Ti3NiTe6 in R-3 / LDA / calculated band gap: 0.00 eV
ordered MgSe0.5S0.5 in #156 / HSE06 / calculated band gap: 3.86 eV